crystal & space group & case & functional & remark & result \\
\hline
BaPt$_2$Al & Pmmn & - & DFT-r2SCAN & - & Ba 5p PDOS per atom integrated over occupied states 6.0; band center ε_5p − E$_F$ of occupied Ba states -13.56 eV; Pt 5d PDOS per atom integrated over occupied states 9.2; band center ε_5d − E$_F$ of occupied Pt states -3.17 eV; Al 3p PDOS per atom integrated over occupied states 2.3; band center ε_3p − E$_F$ of occupied Al states -3.45 eV \\
La2PtZn & Fm-3m & - & DFT-r2SCAN & - & D$_{calc}$ 8.83 g cm⁻³; energy relative to competing phases 103 meV per atom; E$_{coh}$ per atom 4.46 eV per atom; density of states at the Fermi level 0.72 per eV per atom \\
Cd$_2$ZnO$_3$ & Imm2 & In replacing Cd (InCd) & DD-RSH-CAM & further charges may be stable & (0/1+) donor level above the valence band 1.77 eV; (0/1+) donor level below the conduction band 0.01 eV \\
Sc$_5$Al$_2$Te$_2$ & Cmce & - & DFT-r2SCAN & - & calculated E$_{gap}$ with SO coupling 0.00 eV \\